monolayer PtS2 on Cu(111) / r2SCAN+rVV10 / rigid work of separation 1.305 J m-2 / vertical distance between the monolayer and the surface 2.133 Å / contact work function 4.801 eV / vacuum level shift on adding the 2D layer 0.346 eV
bismuth selenide monolayer/vanadium ditelluride / r2SCAN+rVV10 / rigid work of separation 0.257 J m-2 / vertical distance between the monolayer and the surface 3.53 Å / contact work function 4.82 eV / vacuum level shift on adding the 2D layer 0.150 eV
monolayer WSi2N4 on Sc(0001) / r2SCAN+rVV10 / rigid work of separation 0.588 J m-2 / vertical distance between the monolayer and the surface 2.332 Å / contact work function 3.610 eV / vacuum level shift on adding the 2D layer -0.747 eV
WSi₂N₄ monolayer/platinum (100) / r2SCAN+rVV10 / rigid work of separation 0.576 J m-2 / vertical distance between the monolayer and the surface 2.98 Å / contact work function 5.79 eV / vacuum level shift on adding the 2D layer -1.06 eV
tin monoxide monolayer/niobium diselenide / r2SCAN+rVV10 / rigid work of separation 0.264 J m-2 / vertical distance between the monolayer and the surface 3.438 Å / contact work function 5.795 eV / vacuum level shift on adding the 2D layer -0.602 eV
monolayer MoS2 on Pt3Sn(111) / r2SCAN+rVV10 / rigid work of separation 1.03 J m-2 / vertical distance between the monolayer and the surface 2.53 Å / contact work function 5.26 eV / vacuum level shift on adding the 2D layer -0.385 eV
molybdenum disulfide monolayer/tungsten disilicide (110) / r2SCAN+rVV10 (remark: the sheet didn't stay whole) / rigid work of separation 1.03 J m-2 / vertical distance between the monolayer and the surface 2.53 Å / contact work function 4.26 eV
monolayer WSSe (S side down) on TiN(110) / r2SCAN+rVV10 / rigid work of separation 1.15 J m-2 / vertical distance between the monolayer and the surface 2.53 Å / contact work function 3.06 eV / vacuum level shift on adding the 2D layer 0.581 eV
monolayer Bi2Se3 on TiS2 / r2SCAN+rVV10 / rigid work of separation 0.250 J m-2 / vertical distance between the monolayer and the surface 3.25 Å / contact work function 6.00 eV / vacuum level shift on adding the 2D layer -0.213 eV
monolayer MoSSe (S side down) on ZrSiS / r2SCAN+rVV10 / rigid work of separation 0.298 J m-2 / vertical distance between the monolayer and the surface 3.264 Å / contact work function 4.863 eV / vacuum level shift on adding the 2D layer -0.607 eV
monolayer HfSe2 on VN(100) / r2SCAN+rVV10 / rigid work of separation 0.569 J m-2 / vertical distance between the monolayer and the surface 3.028 Å / contact work function 3.801 eV / vacuum level shift on adding the 2D layer 1.124 eV
hafnium diselenide monolayer/copper (100) / r2SCAN+rVV10 / rigid work of separation 0.946 J m-2 / vertical distance between the monolayer and the surface 2.33 Å / contact work function 4.66 eV